r²SCAN predicts that the B-Ta2O5 (100) surface (space group C2/c, No. 15) has a r2SCAN molecular adsorption energy of H2 of -0.13 eV.
r²SCAN gives the (010) surface of Ag2HgSiSeS3 (space group Cm) a r2SCAN molecular adsorption energy of H2 of -0.06 eV.